Crystal & Symmetry & Case & Functional & Theoretical band gap Eg [eV] & measured \\
\hline
Sc₆Sb₃AsSe₂ & C2/m, monoclinic & - & HSE06 & 0.00 & - \\
ZnNiLaGe & R3m, rhombohedral & - & HSE12+SOC & 0.00 & - \\
VHfBr₆ & P3̄1m, trigonal & ferromagnetic alignment & HSE06+D3(BJ) & 2.00 & - \\
Tl₂RbSeF & P2₁/m, monoclinic & - & HSE06 & 1.42 & - \\
RhKF₆ & R3̄m, rhombohedral & - & HSE06 & 2.05 & - \\
Bi₄SrBa₅ & C2/m, monoclinic & - & HSE06 & 0.08 & - \\
HfP₂S₆ & R3, rhombohedral & - & HSE06 & 2.92 & - \\
AlB2N3 & P63/mcm & sheet, 2 layers & rVV10 & 3.31 & - \\
Al₃B₃N₄As₂ & P3m1, trigonal & - & HSE06 & 0.00 & - \\
ZnSnPb₅Se₇ & R3m, rhombohedral & ε_[0001] = -1%, uniaxial & PBEsol & 0.00 & - \\
BeS & R3̄m, rhombohedral & - & PBEsol+D3(BJ) & 2.79 & BeS (F-43m): band gap = 5.5 eV \\
BaYGe4N7 & P63mc & - & GW (G0W0 from r2SCAN) & 3.07 & - \\
RuCo7 & P-6m2 & - & HISS & 0.00 & - \\
NiAs-type VTe & P6₃/mmc, hexagonal & - & HSE06 & 1.36 & - \\
IrPdCs₂O₆ & P3̄m1, trigonal & - & HSE06 & 2.10 & - \\
PtHf11S24 & P-31m & - & HSE06+D3 & 1.65 & - \\